First-principles data

BaFe₂P₂O₈ (R3̄) by MACE-MPA-0 (machine-learned potential) → B0 71 GPa